Q: What does r²SCAN give for Zn₃AuPdIrZr₃ (P6̄)?
A: The orbital-resolved DOS at EF for Zr 4d (eV⁻¹ per Zr atom) is 0.80, the orbital-resolved DOS at EF for Ir 5d (eV⁻¹ per Ir atom) is 0.20, the orbital-resolved DOS at EF for Pd 4d (eV⁻¹ per Pd atom) is 0.12, the orbital-resolved DOS at EF for Au 5d (eV⁻¹ per Au atom) is 0.063 and the orbital-resolved DOS at EF for Zn 3d (eV⁻¹ per Zn atom) is 0.008.

Q: What does r²SCAN with HSE06 band edges give for Ga on Cd's site in AgCd2GaS4 (Pmn21) (in the growth that favours it most) (remark: further charges may be stable)?
A: The charge-state +1 formation energy (EF at the VB maximum) is -1.06 eV, the charge-state 0 formation energy (EF at the VB maximum) is 1.13 eV and the charge-state -1 formation energy (EF at the VB maximum) is 3.73 eV.

Task: estimate the r²SCAN+rVV10 result for BiNi₂Mg (P3̄) (remark: the magnetic order is undecided).
Answer: net magnetization 0.2 Bohr magnetons per atom

Q: What does r²SCAN+D3(BJ) give for AlGaSe₃ (Cmc2₁) (under uniaxial strain of +1% in the [001] direction)?
A: The average volume per atom is 23 Å^3/atom.